## Mn2Pd (Fd-3m)
r2SCAN results
density ρ: 8.12 g/cm³
signed distance to the hull of all other phases (positive above): 338 meV/atom
cohesive energy Ec: 3.55 eV per atom
D(EF): 0.65 per eV per atom

## Ra₂SiO₄ (Pnma)
r2SCAN results
elastic shear modulus: 37 GPa
tensile modulus: 95 GPa

## orthorhombic strontium plumbate (Pnma), p-type carriers
r2SCAN + SOC results
remark: The undoped crystal's own electrons and holes change the coefficient by 10 μV/K or more up to 10¹⁹ per cm³ at 900 K, and the second set's often at heavier doping and lower temperature too. Those values hang on the gap, and on giving electrons and holes the same relaxation time. r2SCAN usually makes a gap too narrow
max. power factor/τ (T = 300 K): 27 ×10¹⁰ W/(m K² s)
max. power factor/τ (T = 600 K): 45 ×10¹⁰ W/(m K² s)
max. power factor/τ (T = 900 K): 48 ×10¹⁰ W/(m K² s)

## AuTi₂TaP₆O₂₄ (R3)
r2SCANh results
atomic volume: 13 A^3/atom